Ti8ZnC4 (titanium zinc carbide) (I4/m) by DFT-PBEsol → unit cell volume 339.4 Å³, number of formula units Z 2
ordered Zr0.8Ti0.2N (I4/m) by DFT-r2SCAN → unit cell volume (20 atoms) 232.2 Å³
Ba2Bi2Te (barium bismuth telluride) (Fmmm) by DFT-PBE → unit cell volume 1601 Å³, number of formula units Z 8, volume per atom 40.02 Å³
Na2InSbI5Br (P1) by DFT-r2SCAN → unit cell volume (10 atoms) 399.3 Å³
Hf2Si3Bi2 (I4/mmm) by r²SCAN+rVV10 → unit cell volume (14 atoms) 287.7 Å³
Ti4Ag4Cu4AlGa3 (P-43m) by DFT-PBEsol → unit cell volume (16 atoms) 234.4 Å³
Mg2Zn2S3Se (P3m1) by PET-OMat-S (machine-learned potential) → unit cell volume 180.1 Å³, number of formula units Z 1
NdMnSi2 (neodymium manganese silicide) (Cmcm) by DFT-r2SCAN → unit cell volume (16 atoms) 296.5 Å³
CoTe (cobalt telluride) (P6_3/mmc) by DFT-PBEsol → unit cell volume (4 atoms) 66.86 Å³
Li2SnGeSe3S (Cm) by DFT-r2SCAN → unit cell volume 387.2 Å³, number of formula units Z 2
RhPd intermetallic (I4_1/amd) by TM → unit cell volume 113.5 Å³, number of atoms in the cell 8
TaZrCu (I4mm) by MACE-MPA-0 (machine-learned potential) → unit cell volume (6 atoms) 105.8 Å³, volume per atom 17.64 Å³
Cu2AsTe (P-6m2) by HISS → unit cell volume 72.39 Å³, number of formula units Z 1, volume per atom 18.10 Å³
Zr6MoWN12 (zirconium molybdenum tungsten nitride) (Cm) by DFT-PBEsol → unit cell volume 488.0 Å³, number of formula units Z 2
KCdIrCl6 (potassium cadmium iridium chloride) (P312) by r²SCAN+rVV10 → unit cell volume (Z = 1) 243.4 Å³, volume per atom 27.04 Å³
Cd2ZrN2 (P-3m1) by DFT (LDA) → unit cell volume 70.70 Å³, number of formula units Z 1
FrKCl2 (francium potassium chloride) (R-3m) by mBEEF → unit cell volume (hexagonal axes, 12 atoms) 462.6 Å³
HfZrIr2Sn2 (Pmn21) by DFT-r2SCAN → unit cell volume (12 atoms) 233.8 Å³
ZnGeP2 (R3m) by r²SCAN+rVV10 → unit cell volume (hexagonal axes) 238.6 Å³, number of formula units Z 3
Ti4TaCrB4 (titanium tantalum chromium boride) (P3m1) by DFT-r2SCAN (remark: doubtful) → unit cell volume (10 atoms) 135.5 Å³
monoclinic ZrO2 by PET-OMat-S (machine-learned potential) → unit cell volume (Z = 4) 144.5 Å³, volume per atom 12.04 Å³
LaAg2HgSi (lanthanum silver mercury silicide) (I4mm) by HISS → unit cell volume (10 atoms) 221.4 Å³
K2TlScCl6 (potassium thallium scandium chloride) (P4/mmm) by PET-OMAD-S (machine-learned potential) → unit cell volume 317.0 Å³, number of atoms in the cell 10, volume per atom 31.70 Å³
C26H22N2O10S2 (P-1) by r²SCAN+rVV10 → unit cell volume 590.2 Å³, number of formula units Z 1
Ba4TiSn2RuO12 (R-3m) by DFT-r2SCAN → unit cell volume (hexagonal axes, 60 atoms) 861.0 Å³
YAg2In4 intermetallic (P4/mmm) by DFT-PBEsol → unit cell volume (Z = 1) 157.7 Å³
ErPO4 (I4_1/amd) by DFT-r2SCAN → unit cell volume 278.6 Å³, number of formula units Z 4
VS2 (vanadium sulfide) (P6_3/mmc) by r²SCAN+D3(BJ) → unit cell volume 200.6 Å³, number of formula units Z 4
AlGa3P4 (aluminum gallium phosphide) (P3m1) by DFT-r2SCAN → unit cell volume 162.4 Å³, number of formula units Z 1, volume per atom 20.30 Å³
CaPtSi (calcium platinum silicide) (P2_1/c) by DFT-r2SCAN → unit cell volume 238.6 Å³, number of formula units Z 4, volume per atom 19.88 Å³
rock-salt SnS (Fm-3m) by DFT-PBE → unit cell volume (Z = 4) 203.9 Å³
HfTiC2 (Cm) by DFT-r2SCAN → unit cell volume 273.0 Å³, number of atoms in the cell 24